Sr2Pd2In3 (space group C2/m, No. 12) by r2SCAN => shear modulus 25.2 GPa, Young's modulus 65.6 GPa, Poisson ratio 0.30, density 6.88 g/cm³, hydrostatic bulk modulus 52.9 GPa, universal anisotropy index 1.1
Ba5Sb2AsO (space group Cmc21, No. 36) by HSE06 => sizes of the largest moments within atomic spheres (As) 0.26 μB, sizes of the largest moments within atomic spheres (Sb) 0.16 μB
Se2S (space group P1, No. 1) by r2SCAN+rVV10 => electron mass (at 9° from [1−10]) 0.83 m_e, electron mass (at 5° from [110]) 1.4 m_e, electron mass (at 9° from the normal to the ab plane) 5.2 m_e
CoPt4Cu2 (space group Cmmm, No. 65) by r2SCAN => field gradient Vzz (Co) -5.46 ×10²¹ V/m², quadrupole coupling size (Co) 55.5 MHz, highest NQR line (Co) 11.6 MHz, field gradient Vzz (Cu) 1.86 ×10²¹ V/m², field gradient's asymmetry (Cu) 0.28